Simulation summary

r2SCAN with HSE06 band edges run on crystalline Zr₃Mg gate electrode on a-HfSiO₄, with 7 O/nm² at the interface (remark: a learned potential made the glass; doubtful) finished: Schottky barrier height for holes = 4.916 eV
r2SCAN with HSE06 band edges run on Cd gate electrode on a-SiO₂ (remark: a learned potential made the glass; doubtful) finished: Schottky barrier height for holes = 5.425 eV
r2SCAN with HSE06 band edges run on Ni gate electrode on a-SiO₂ (remark: a learned potential made the glass; doubtful) finished: Schottky barrier height for holes = 4.70 eV
r2SCAN with HSE06 band edges run on Ir gate electrode on a-HfSiO₄ (remark: a learned potential made the glass; doubtful) finished: Schottky barrier height for holes = 3.61 eV
r2SCAN with HSE06 band edges run on largely disordered Tl₃W gate electrode on a-HfSiO₄, with 2 O/nm² at the interface (remark: a learned potential made the glass; doubtful) finished: Schottky barrier height for holes = 4.295 eV
r2SCAN with HSE06 band edges run on largely disordered ScTc gate electrode on a-ZrO₂, with 7 O/nm² at the interface (remark: a learned potential made the glass; doubtful) finished: Schottky barrier height for holes = 4.308 eV
r2SCAN with HSE06 band edges run on largely disordered Hf3Ag on amorphous ZrO2 with 7 O/nm² between them (remark: a learned potential made the glass; doubtful) finished: Schottky barrier height for holes = 4.344 eV
r2SCAN with HSE06 band edges run on CaTi gate electrode on a-SiO₂ (remark: a learned potential made the glass; doubtful) finished: Schottky barrier height for holes = 6.202 eV